Formula, Space group, Method, Remark, Result
trigonal BaCuO₆I, "P3̄1c, no. 163", DFT-PBEsol, -, cell volume 265.3 Å³; number of formula units Z 2
rhombohedral intermetallic TiVWCo₉, "R3m, no. 160", DFT-PBEsol, -, "cell volume (hexagonal axes, Z = 3) 390.0 Å³"
rhombohedral zinc gold gallium oxide Zn₂AuGaO₄, "R3m, no. 160", DFT (r2SCAN), -, "cell volume (hexagonal axes, 24 atoms) 287.3 Å³; volume per atom 11.97 Å³"
tetragonal potassium gallium telluride KGaTe₂, "I4̄2d, no. 122", DFT (r2SCAN), -, cell volume (Z = 4) 582.4 Å³; volume per atom 36.40 Å³
trigonal GeSi₇C₈, "P3m1, no. 156", GFN1-xTB (tight binding), -, cell volume 182.6 Å³; number of formula units Z 1; volume per atom 11.41 Å³
rock salt InN, -, DFT (LDA), -, cell volume (Z = 4) 99.20 Å³; volume per atom 12.40 Å³
tetragonal magnesium hafnium tantalum carbide MgHf₂Ta₂C₂, "I4/mmm, no. 139", DFT (r2SCAN), -, cell volume (Z = 22) 2402 Å³
orthorhombic intermetallic PdSn, "Pnma, no. 62", DFT (r2SCAN), -, cell volume 156.1 Å³; number of atoms in the cell 8
tetragonal strontium aluminum sulfide SrAl₂S₄, "I422, no. 97", DFT-PBEsol, -, cell volume 318.9 Å³; number of formula units Z 2
orthorhombic In₅SnSb₃Te, "C222₁, no. 20", r²SCAN+rVV10, -, cell volume 1410 Å³; number of formula units Z 4; volume per atom 35.24 Å³
β-HgS, -, CHGNet 0.3.0 (machine-learned potential), -, cell volume (8 atoms) 216.0 Å³
CoZn3, Pm-3m, r²SCAN+rVV10, -, cell volume 50.04 Å³; number of atoms in the cell 4
orthorhombic GeSiO₄, "C222₁, no. 20", DFT (LDA), -, cell volume 316.9 Å³; number of formula units Z 4
ZnGeN2, P3m1, vdW-DF-cx, -, cell volume (Z = 1) 47.33 Å³
tetragonal lead copper telluride PbCuTe₂, "P4/mmm, no. 123", DFT-PBE, -, cell volume (Z = 1) 114.8 Å³
stishovite (SiO2), P42/mnm, DFT (LDA), -, cell volume (Z = 2) 45.94 Å³
Ca2PH, P-3m1, hybrid DFT (HSE06), -, cell volume (4 atoms) 96.65 Å³; volume per atom 24.16 Å³
trigonal GaBNP, "P3m1, no. 156", r²SCAN+D3(BJ)-ATM, -, cell volume (4 atoms) 46.80 Å³
hexagonal Mg₆Y₆PdPtAg₂Al₂, "P6̄, no. 174", BEEF-vdW, -, cell volume 418.2 Å³; number of atoms in the cell 18; volume per atom 23.23 Å³
monoclinic aluminum zirconium selenide AlZrSe₃, "P2₁/c, no. 14", DFT (r2SCAN), -, cell volume 534.2 Å³; number of atoms in the cell 20
monoclinic Cu₂GeS₃, -, r²SCANh, -, cell volume 438.2 Å³; number of formula units Z 4
tetragonal intermetallic Ti₂Nb₅Mo, "I4/mmm, no. 139", PET-MAD-S 1.6 (machine-learned potential), -, cell volume (16 atoms) 282.6 Å³
orthorhombic gold bismuth bromide AuBiBr₄, "Cmmm, no. 65", PBE+D3(BJ), -, cell volume (12 atoms) 393.3 Å³; volume per atom 32.77 Å³
rhombohedral Bi₄TeS₂, "R3̄m, no. 166", r²SCAN+D4, -, "cell volume (hexagonal axes, 21 atoms) 642.4 Å³; volume per atom 30.59 Å³"
tetragonal calcium titanium ruthenium oxide Ca₂TiRuO₆, "P4/mmm, no. 123", DFT (r2SCAN), doubtful, cell volume (Z = 1) 115.8 Å³
rhombohedral Si₇C₄Ge₃, "R3m, no. 160", DFT (LDA), -, cell volume (hexagonal axes) 574.7 Å³; number of formula units Z 3
alpha-NiS, "P6₃/mmc, no. 194", MACE-MPA-0 (machine-learned potential), -, cell volume 53.87 Å³; number of atoms in the cell 4; volume per atom 13.47 Å³
cubic lanthanum manganese silicide La₆Mn₆Si₁₇, "I4̄3m, no. 217", DFT-PBE, -, cell volume 1215 Å³; number of atoms in the cell 58
hexagonal intermetallic CoAg, "P6̄m2, no. 187", DFT-PBEsol, -, cell volume (2 atoms) 27.55 Å³
tetragonal Cd₃Zn₁₃O₂S₁₄, "P4̄m2, no. 115", DFT (r2SCAN), -, cell volume 621.8 Å³; number of formula units Z 1
Mg2PbZnTe4, Pm, DFT (r2SCAN), -, cell volume (Z = 1) 272.8 Å³; volume per atom 34.10 Å³
tetragonal manganese beryllium boride MnBe₂B₂, "I4/mmm, no. 139", DFT (r2SCAN), -, cell volume (Z = 2) 78.60 Å³